When Cu2 Ga1 O4 Sc1 (No. 164) is calculated with LDA+U, the cell volume V (Z = 1) is 91.74 Å³ and the volume per atom is 11.47 Å³.
We ran PET-OMAD-S (machine-learned potential) on ordered Ga0.75Al0.25P (No. 115) and found that its conventional cell volume (8 atoms) is 161.6 Å³.
We ran GAM on Ba1 O8 Pb1 Sr1 V2 (No. 160) and found that its cell volume V (hexagonal axes, 39 atoms) is 621.5 Å³.
We ran r2SCAN on As1 Cu1 Se1 (No. 31) and found that its unit cell volume is 113.2 Å³, its number of atoms in the cell is 6 and its volume per atom is 18.86 Å³.
We ran MACE-MPA-0+D3(BJ) (machine-learned potential) on ClF3 (chlorine trifluoride) (No. 36) (remark: doubtful: it relaxed to a cell whose proportions differ from the given one's by over 8%) and found that its unit cell volume is 261.5 Å³ and its number of formula units Z is 4.
We ran HSE06 on Pd3 W1 (No. 139) and found that its unit-cell volume is 117.1 Å³ and its number of atoms in the cell is 8.
When Au1 In1 Te4 (No. 12) is calculated with PBEsol, the unit-cell volume (Z = 2) is 330.3 Å³.
We ran r2SCAN+U on MgTa2O6 (magnesium tantalate) (No. 7) and found that its volume of the conventional unit cell is 215.3 Å³ and its number of formula units Z is 2.
We ran r2SCAN on Ba1 P2 Sr1 Zn1 (No. 36) and found that its conventional cell volume (20 atoms) is 538.9 Å³.
We ran r2SCAN on Cr3 Mo3 P4 Zr1 (No. 187) (remark: doubtful) and found that its cell volume V (Z = 1) is 160.6 Å³ and its volume per atom is 14.60 Å³.
When Cl1 Fe1 O3 Sr2 (No. 129) is calculated with r2SCAN, the volume of the unit cell is 220.9 Å³ and the number of atoms in the cell is 14.
When Al1 Ba2 N3 Ni1 (No. 2) is calculated with r2SCAN, the volume of the unit cell (14 atoms) is 280.0 Å³.
When Be2 F6 Zn1 (No. 21) is calculated with r2SCAN, the unit cell volume (Z = 2) is 267.3 Å³.
When EuFeGe3 (I4mm) is calculated with N12, the volume of the unit cell (10 atoms) is 175.6 Å³.
We ran r2SCAN on La4Y3In4 (Immm) and found that its unit cell volume is 689.3 Å³, its number of formula units Z is 2 and its volume per atom is 31.33 Å³.
We ran HISS+SOC on C1 In1 Ti2 Zr1 (No. 123) and found that its conventional cell volume (5 atoms) is 80.66 Å³.